L12 TiCo3 (space group Pm-3m, no. 221), +0.75% biaxial strain in the (001) plane by rSCAN (remark: doubtful) => electronic DOS in a window of about ±0.2 eV centered on the Fermi energy 0.840 states/eV per atom, average Fermi velocity 2.812 10⁵ m/s, spin polarisation near the Fermi level -91.68 %, highest spin magnetic moment among all atomic sites 1.343 μB
orthorhombic MgRuAl (space group Amm2, no. 38), on the lattice of MgRuGa by vdW-DF3-opt1 => electronic DOS in a window of about ±0.2 eV centered on the Fermi energy 0.358 states/eV per atom
hexagonal YGe (space group P63/mmc, no. 194), started as wurtzite by vdW-DF3-opt1 => electronic DOS in a window of about ±0.2 eV centered on the Fermi energy 1.235 states/eV per atom, average Fermi velocity 2.723 10⁵ m/s, total-energy difference E − E_Cmcm 619.8 meV atom⁻¹
trigonal B3GaSb4 (space group P3m1, no. 156) by r2SCAN => electronic DOS in a window of about ±0.2 eV centered on the Fermi energy 0.117 states/eV per atom
cubic strontium molybdate(IV) by LDA => electronic DOS in a window of about ±0.2 eV centered on the Fermi energy 0.363 states/eV per atom
(110)-oriented tetragonal MgPd5Ag4 surface (space group P4/mmm, no. 123), 4.5 Å film by r2SCAN+SOC => electronic DOS in a window of about ±0.2 eV centered on the Fermi energy 0.452 states/eV per atom
3R-TaS2 (space group R3m), -2% biaxial strain in the (0001) plane by HSEsol => electronic DOS in a window of about ±0.2 eV centered on the Fermi energy 0.588 states/eV per atom, average Fermi velocity 3.462 10⁵ m/s
TiCo4Al3 (space group I4/mmm), at 9 GPa by PBEsol => electronic DOS in a window of about ±0.2 eV centered on the Fermi energy 0.703 states/eV per atom, spin polarisation near the Fermi level 23.98 %, highest spin magnetic moment among all atomic sites 0.157 μB
tetragonal UAsTe (space group P4/nmm, no. 129) by optB86b-vdW => electronic DOS in a window of about ±0.2 eV centered on the Fermi energy 2.439 states/eV per atom, spin polarisation near the Fermi level 88.29 %, highest spin magnetic moment among all atomic sites 2.203 μB [measured: UAsTe (UGeTe type, I4/mmm): ordered moment 1.6 μB (for U)]
tetragonal Mg2Sc2Ir4B (space group I4/mmm, no. 139) by optB88-vdW => electronic DOS in a window of about ±0.2 eV centered on the Fermi energy 0.253 states/eV per atom
tetragonal Ba2Pd4As3Sb (space group P-4m2, no. 115) by r2SCAN => electronic DOS in a window of about ±0.2 eV centered on the Fermi energy 0.560 states/eV per atom
orthorhombic Sr2LiSi (space group Amm2, no. 38) by LAK => electronic DOS in a window of about ±0.2 eV centered on the Fermi energy 0.738 states/eV per atom, average Fermi velocity 2.666 10⁵ m/s
BaNiO3-type barium titanium selenide, +1% uniaxial strain along [0001] by rMS-RPBEl (remark: doubtful) => electronic DOS in a window of about ±0.2 eV centered on the Fermi energy 0.256 states/eV per atom
tetragonal Ti3RhZn2 (space group P4mm, no. 99) by r2SCAN+D3(BJ) => electronic DOS in a window of about ±0.2 eV centered on the Fermi energy 0.594 states/eV per atom
tetragonal In2Si (space group I4/mcm, no. 140) by r2SCAN+D3(BJ)-ATM => electronic DOS in a window of about ±0.2 eV centered on the Fermi energy 0.377 states/eV per atom
La3CSn (space group Pm-3m) by PBEsol+SOC => electronic DOS in a window of about ±0.2 eV centered on the Fermi energy 0.536 states/eV per atom